B5H9 [I4mm, #107] by r2SCAN+D3(BJ) → unit-cell volume 249.4 Å³, number of atoms in the cell 28
InHS [C2/m, #12] by r2SCAN+rVV10 → unit cell volume (12 atoms) 268.9 Å³
CO2 [P6222] by GGA-PBEsol → volume of the unit cell 72.86 Å³, number of formula units Z 3
Zr2AsPS2 [Imm2] by r2SCAN meta-GGA → unit-cell volume 224.9 Å³, number of formula units Z 2, volume per atom 18.74 Å³
Ca2PF [P-3m1, #164] by GGA-PBEsol → volume of the unit cell 87.21 Å³, number of atoms in the cell 4
Na5AgI4 [I4/mmm] by r2SCAN+rVV10 → volume of the conventional unit cell (20 atoms) 640.0 Å³
LaTaN2Te [P4mm, #99] by PET-OMat-S (machine-learned potential) → cell volume 104.7 Å³, number of atoms in the cell 5
FeIr [I41/amd, #141] by r2SCAN meta-GGA → cell volume V 105.8 Å³, number of formula units Z 4